| formula | symmetry | theory | remark | result |
|---|---|---|---|---|
| hexagonal Ba<sub>2</sub>(NO<sub>3</sub>)(OH)<sub>3</sub> | No. 189 | r²SCAN | - | C<sub>11</sub> 76.2 GPa; C<sub>12</sub> 43.2 GPa; C<sub>13</sub> 28.6 GPa; C<sub>33</sub> 91.5 GPa; C<sub>44</sub> 3.9 GPa |
| orthorhombic Ca<sub>5</sub>YZn<sub>6</sub> | No. 65 | r²SCAN | - | C<sub>11</sub> 84.8 GPa; C<sub>12</sub> 10.3 GPa; C<sub>13</sub> 27.8 GPa; C<sub>22</sub> 82.0 GPa; C<sub>23</sub> 27.4 GPa; C<sub>33</sub> 67.8 GPa |
| tetragonal Ca<sub>8</sub>SnBi<sub>5</sub> | No. 82 | r2SCAN+rVV10 | - | C<sub>16</sub> -2.7 GPa |
| tetragonal BaNb<sub>4</sub>O<sub>6</sub> | No. 123 | r²SCAN | - | C<sub>11</sub> 456 GPa; C<sub>12</sub> 99.1 GPa; C<sub>13</sub> 108 GPa; C<sub>33</sub> 311 GPa; C<sub>44</sub> 98.8 GPa; C<sub>66</sub> 119 GPa |
| CaFeV(P2O7)2 | P1 | r2SCAN+U | - | C<sub>45</sub> 2.1 GPa; C<sub>46</sub> -4.7 GPa; C<sub>56</sub> 5.0 GPa |
| CaCoIn6 | P4/mmm | r²SCAN | - | C<sub>11</sub> 76.0 GPa; C<sub>12</sub> 37.4 GPa; C<sub>13</sub> 43.7 GPa; C<sub>33</sub> 77.6 GPa; C<sub>44</sub> 24.9 GPa; C<sub>66</sub> 33.4 GPa |
| SrCaZnBi2 | Cmc21 | r2SCAN+rVV10 and r2SCAN | - | C<sub>11</sub> 87.6 GPa; C<sub>12</sub> 33.1 GPa; C<sub>13</sub> 22.1 GPa; C<sub>22</sub> 70.7 GPa; C<sub>23</sub> 15.8 GPa; C<sub>33</sub> 54.2 GPa |
| monoclinic LaBr<sub>2</sub>Cl | No. 11 | r2SCAN+rVV10 | - | C<sub>46</sub> 1.1 GPa |
| monoclinic RhSbO<sub>4</sub> | No. 14 | r²SCAN | - | C<sub>46</sub> -54.7 GPa |
| orthorhombic Pt<sub>3</sub>Cd | No. 65 | r²SCAN | - | C<sub>44</sub> 94.3 GPa; C<sub>55</sub> 56.7 GPa; C<sub>66</sub> 85.2 GPa |
| monoclinic V<sub>8</sub>Cr<sub>2</sub>Ir | No. 12 | r²SCAN | - | C<sub>44</sub> 77.2 GPa; C<sub>55</sub> 106 GPa; C<sub>66</sub> 84.6 GPa; C<sub>15</sub> 18.6 GPa; C<sub>25</sub> -25.1 GPa; C<sub>35</sub> 7.6 GPa |
| monoclinic La<sub>6</sub>PtSe<sub>5</sub> | No. 12 | r2SCAN+rVV10 | - | C<sub>11</sub> 115 GPa; C<sub>12</sub> 42.8 GPa; C<sub>13</sub> 56.0 GPa; C<sub>22</sub> 116 GPa; C<sub>23</sub> 55.4 GPa; C<sub>33</sub> 103 GPa |
| monoclinic La<sub>5</sub>Rh | No. 12 | r²SCAN | - | C<sub>46</sub> -2.4 GPa |
| rhombohedral Ni<sub>2</sub>RhIrAl<sub>4</sub> | No. 166 | r²SCAN | elastically unstable | C<sub>11</sub> 320 GPa; C<sub>12</sub> 160 GPa; C<sub>13</sub> 119 GPa; C<sub>33</sub> 361 GPa; C<sub>44</sub> 38.1 GPa; C<sub>14</sub> -57.1 GPa |
| cubic ordered Ge<sub>0.125</sub>Si<sub>0.875</sub> | No. 215 | r²SCAN | - | C<sub>11</sub> 163 GPa; C<sub>12</sub> 59.3 GPa; C<sub>44</sub> 80.2 GPa |
| hexagonal LaNi<sub>4</sub>Ga<sub>6</sub> | No. 187 | r²SCAN | - | C<sub>11</sub> 192 GPa; C<sub>12</sub> 93.4 GPa; C<sub>13</sub> 88.3 GPa; C<sub>33</sub> 203 GPa; C<sub>44</sub> 57.1 GPa |
| monoclinic Ba<sub>8</sub>Sn<sub>2</sub>Bi | No. 12 | r²SCAN | - | C<sub>11</sub> 22.1 GPa; C<sub>12</sub> 12.8 GPa; C<sub>13</sub> 9.8 GPa; C<sub>22</sub> 33.8 GPa; C<sub>23</sub> 14.2 GPa; C<sub>33</sub> 25.2 GPa |
| orthorhombic Li<sub>3</sub>AuS<sub>2</sub> | No. 72 | r²SCAN | - | C<sub>11</sub> 65.1 GPa; C<sub>12</sub> 36.3 GPa; C<sub>13</sub> 25.2 GPa; C<sub>22</sub> 64.3 GPa; C<sub>23</sub> 27.0 GPa; C<sub>33</sub> 72.4 GPa |
| tetragonal Co<sub>5</sub>Ni<sub>4</sub> | No. 139 | r²SCAN | - | C<sub>11</sub> 412 GPa; C<sub>12</sub> 79.2 GPa; C<sub>13</sub> 182 GPa; C<sub>33</sub> 300 GPa; C<sub>44</sub> 154 GPa; C<sub>66</sub> 42.6 GPa |
| orthorhombic Nd<sub>3</sub>Ag<sub>4</sub>Sn<sub>4</sub> | No. 71 | r²SCAN | - | C<sub>11</sub> 135 GPa; C<sub>12</sub> 58.4 GPa; C<sub>13</sub> 43.3 GPa; C<sub>22</sub> 122 GPa; C<sub>23</sub> 47.8 GPa; C<sub>33</sub> 142 GPa |
| rhombohedral Sc | No. 166 | r²SCAN | - | C<sub>11</sub> 110 GPa; C<sub>12</sub> 40.8 GPa; C<sub>13</sub> 22.1 GPa; C<sub>33</sub> 115 GPa; C<sub>44</sub> 31.7 GPa; C<sub>14</sub> 6.3 GPa |
| orthorhombic TlI<sub>3</sub> | No. 62 | r2SCAN+rVV10 | - | C<sub>11</sub> 26.6 GPa; C<sub>12</sub> 11.8 GPa; C<sub>13</sub> 13.6 GPa; C<sub>22</sub> 23.1 GPa; C<sub>23</sub> 13.1 GPa; C<sub>33</sub> 19.5 GPa |
| MoP2O7 | P21/c | r2SCAN+U | - | C<sub>11</sub> 94.5 GPa; C<sub>12</sub> 66.3 GPa; C<sub>13</sub> 69.3 GPa; C<sub>22</sub> 108 GPa; C<sub>23</sub> 67.9 GPa; C<sub>33</sub> 153 GPa |
| monoclinic C<sub>2</sub>H<sub>9</sub>N<sub>4</sub>O<sub>4</sub>P | No. 9 | r2SCAN+rVV10 | - | C<sub>44</sub> 5.4 GPa; C<sub>55</sub> 12.6 GPa; C<sub>66</sub> 6.0 GPa; C<sub>15</sub> -6.4 GPa; C<sub>25</sub> -2.3 GPa; C<sub>35</sub> -6.2 GPa |
| C12H14N4NiO6 | P-1 | r2SCAN+rVV10 | - | C<sub>45</sub> -8.0 GPa; C<sub>46</sub> -5.8 GPa; C<sub>56</sub> 8.4 GPa |
| CuBeGaSe3 | Cm | r²SCAN | - | C<sub>44</sub> 45.1 GPa; C<sub>55</sub> 41.2 GPa; C<sub>66</sub> 29.5 GPa; C<sub>15</sub> -1.9 GPa; C<sub>25</sub> -10.5 GPa; C<sub>35</sub> 15.6 GPa |
| In7GaP8 | F-43m | r2SCAN+rVV10 | - | C<sub>11</sub> 103 GPa; C<sub>12</sub> 56.9 GPa; C<sub>44</sub> 47.7 GPa |
| trigonal BiScRuO<sub>6</sub> | No. 163 | r²SCAN | - | C<sub>11</sub> 244 GPa; C<sub>12</sub> 93.6 GPa; C<sub>13</sub> 82.4 GPa; C<sub>33</sub> 138 GPa; C<sub>44</sub> 88.2 GPa; C<sub>15</sub> 10.8 GPa |
| double perovskite La<sub>2</sub>MgTiO<sub>6</sub> | - | r²SCAN | - | C<sub>46</sub> -0.1 GPa |
| monoclinic InAl<sub>2</sub>N<sub>3</sub> | No. 9 | r²SCAN | - | C<sub>11</sub> 357 GPa; C<sub>12</sub> 118 GPa; C<sub>13</sub> 81.9 GPa; C<sub>22</sub> 355 GPa; C<sub>23</sub> 87.6 GPa; C<sub>33</sub> 370 GPa |
| monoclinic Y<sub>6</sub>Si<sub>2</sub>BiTe<sub>3</sub> | No. 12 | r2SCAN+rVV10 | - | C<sub>44</sub> 66.0 GPa; C<sub>55</sub> 36.8 GPa; C<sub>66</sub> 32.5 GPa; C<sub>15</sub> 13.9 GPa; C<sub>25</sub> -7.1 GPa; C<sub>35</sub> -5.2 GPa |
| monoclinic MgZnNi<sub>4</sub>O<sub>8</sub> | No. 12 | r2SCAN+U | - | C<sub>46</sub> 3.2 GPa |